DFT results

La3Ga5GeO14 (P321) was studied in DFT-r2SCAN, where its centre of the most intense infrared absorption band equals 486 cm⁻¹, its infrared intensity IIR of the strongest IR-active phonon equals 1880 km/mol, its summed IR intensity ΣI_IR equals 16082 km/mol and its frequency of the highest polar LO mode equals 760 cm⁻¹.
orthorhombic Ag2CrO4 was studied in DFT-r2SCAN, where its n-type DOS effective mass equals 14 m0, its 300 K effective density of conduction-band states NC equals 1.4e+21 cm⁻³, its gap to the next-higher conduction band equals 0.00 eV, its effective mass (holes) equals 5.9 m0, its effective hole mass for density of states calculations equals 5.2 m0 and its 300 K effective density of valence-band states NV equals 3e+20 cm⁻³.
tetragonal ScMgMo (P4/nmm) was studied in DFT-r2SCAN, where its mean Bader atomic volume of scandium equals 13.7 Å^3, its mean Bader atomic volume of magnesium equals 23.6 Å^3 and its mean Bader atomic volume of molybdenum equals 23.6 Å^3.
Within r2SCAN+rVV10, Al0.65Si0.35OxNy glass (N/(N+O) = 0.2) (remark: a learned potential made the glass) is found to have an average Z*(Al) of 2.80 e, an average Z*(N) of -2.17 e, an average Z*(O) of -1.85 e and an average Z*(Si) of 3.16 e.
tetragonal TiNbNiAu (P4mm) was studied in DFT-r2SCAN, where its average partial charge on titanium by Bader partitioning equals 1.25 e, its average partial charge on niobium by Bader partitioning equals 0.40 e, its average partial charge on nickel by Bader partitioning equals -0.52 e and its average partial charge on gold by Bader partitioning equals -1.12 e.
hexagonal Y4InGaN2 (P-6m2) was studied in DFT-HSE06, where its K0 equals 94 GPa.
MnFe4Al3 (P4/mmm) was studied in PET-OMat-S (machine-learned potential), where its formation energy from the elements equals -0.25 eV atom⁻¹.
monoclinic Ag3AlTe3 (P21/c) was studied in r2SCAN+rVV10, where its calculated band-gap energy equals 1.34 eV.
hexagonal Yb2Ni12P7 (P-6) was studied in HSEsol, where its net magnetization equals 0.10 μB per atom.
Within DFT (LDA), a neutral vacancy on the Al sublattice (V_Al) in trigonal ZrRuAl (P31m) (27-atom simulation cell) is found to have a DOS within ~0.4 eV of EF of 0.689 states/eV per atom.
Within DFT-PBEsol, rhombohedral YFeO3 (R-3c) is found to have a DOS within ~0.2 eV of EF of 0.678 states/eV per atom, a spin polarization near the Fermi level of -66.79 % and a highest spin moment of any atom of 2.399 μ_B.
Within r2SCAN with spin–orbit coupling, p-type transport in trigonal CaMg2As2 (P-3m1) is found to have a Seebeck coefficient S at T = 900 K and doping concentration 1e+18 cm⁻³ of 619 uV/K, a Seebeck coefficient S at T = 900 K and doping concentration 1e+19 cm⁻³ of 423 uV/K, a Seebeck coefficient S at T = 900 K and doping concentration 1e+20 cm⁻³ of 242 uV/K and a Seebeck coefficient S at T = 900 K and doping concentration 1e+21 cm⁻³ of 114 uV/K.
tetragonal Sr2Pd3BiSb4 (P-4m2) was studied in r2SCAN+rVV10, where its formation energy from the elements equals -0.63 eV atom⁻¹.
tetragonal Mn2GeSe4 (I-42m) (T = 300 K) was studied in r2SCAN+rVV10, where its frequency below which phonons contribute 50% of κL equals 33 cm⁻¹ and its frequency below which phonons contribute 90% of κL equals 79 cm⁻¹.
orthorhombic CrGeON (Pmc21) was studied in DFT-r2SCAN, where its me* equals 0.55 m0.
AsGa3N4 (R3m) (on the lattice of InGa3N4) was studied in DFT-PBEsol, where its lowest optical-branch frequency at the BZ center (negative for an imaginary mode) equals -63.89 cm⁻¹.
Bi2Te2Se(0001) on top of Ga4GeO8(20-1) was studied in r2SCAN+rVV10, where its work of separation W_sep equals 0.232 J m-2, its shortest film–substrate distance equals 3.15 angstrom and its interface dipole potential equals -0.371 eV.
Within DFT-r2SCAN, hexagonal Ca2CuZn2P3 (P63/mmc) is found to have a constant-volume specific heat capacity at 298 K of 0.499 J/g·K.
monoclinic Li2OsO5 (Cc) was studied in DFT-r2SCAN, where its E_above_hull equals 25 meV atom⁻¹, its crystal binding energy relative to isolated atoms equals 4.66 eV atom⁻¹, its mass density equals 5.02 g/cm³ and its formation enthalpy with spin-orbit coupling equals -1.471 eV atom⁻¹.
Within r2SCAN+U+rVV10, rhombohedral NaAg2MnBr6 (R3) is found to have a mean atomic volume of 26.5 Å3/atom.
orthorhombic Rb2AgVSe4 (Fddd) was studied in r2SCAN+rVV10, where its G equals 8.5 GPa, its Young's modulus of elasticity equals 22.2 GPa, its Poisson ratio (ν) equals 0.31, its mass density equals 4.45 g/cm³, its hydrostatic bulk modulus equals 19.0 GPa and its universal elastic anisotropy index equals 2.0.
Within r2SCAN+rVV10 with HSE06 band edges, the PdS2/WSe2 vdW heterojunction (remark: this method failed a lab check: barrier for holes) is found to have a band offset VBM(bottom layer) − VBM(top layer) of 0.955 eV.
Within r2SCAN+rVV10, α-W(111) on top of Ba4Sb2O(001) (remark: this method failed a lab check: work of separation) is found to have a work of separation W_sep of 1.40 J m-2.
Within HSE06 with spin–orbit coupling, wurtzite-stannite Cu2CdGeS4 (Pmn21) is found to have a ratio of electrical conductivity to relaxation time at 900 K without doping of 0.00017 ×10¹⁸ per Ω m s.